DFT results

Compound, Symmetry, System, Functional, Remark, Result
HfTa3N6, P21/m, -, r2SCAN+DMFT at 600 K, -, "proportion of states on the magnetic ions at the poorer edge of the DMFT band gap, defined as 0 if the gap is absent or set by a broad band 0.00 %"
Al2Cu3Ge, "R-3m, no. 166", -, LDA, -, ΔEf 0.00 eV per atom
AgRh2S4, "Fd-3m, no. 227", -, r²SCAN, -, calculated band-gap energy 0.00 eV
CoNi3, P63/mmc, -, r²SCAN, -, theoretical density 9.21 g/cm^3
In4AlN5, "I-4m2, no. 119", -, LC-ωPBE, -, calculated band-gap energy 6.07 eV
CdMoTeO6, P-421m, -, "r2SCAN+rVV10, corrected for spin-orbit coupling", -, ΔEf -1.67 eV per atom
In2O(PO4), P-1, -, r²SCAN, without LO-TO splitting, highest Γ-point phonon frequency 1062 1/cm
Mn3WO6, "R3, no. 146", -, r2SCAN+U, -, stiffness matrix element C15 -4.7 GPa
Pd4Te, "P-421c, no. 114", -, r²SCAN, -, "CIELAB lightness L* 76; CIELAB a* (+ red, − green) -1; CIE b* 4; CIELAB chroma 4"
Sr4SnSe5, "I4, no. 79", -, r2SCAN+rVV10 and r2SCAN, signs depend on the cell's orientation, piezoelectric coefficient d14 3.8 pC/N; piezoelectric coefficient d15 -5.8 pC/N; piezoelectric coefficient d31 -0.9 pC/N; piezoelectric coefficient d33 -2.5 pC/N
Sr3Ni2O6, "R-3c, no. 167", at 300 K, r2SCAN+U, -, κ_lat 5.0 W/(m K); isotope-pure lattice thermal conductivity (LTC) 5.0 W/(m K); phonon thermal conductivity for a grain size of 100 nm 3.4 W/(m K); lattice thermal diffusivity (D_lat) 1.9 mm²/s; isochoric heat capacity per unit volume 2.65 MJ/(m³ K); heat-capacity-weighted anharmonic linewidth-to-frequency ratio in percent 2.5
La6Cd3In, "Pmm2, no. 25", -, vdW-DF-cx, -, ΔEf -0.23 eV per atom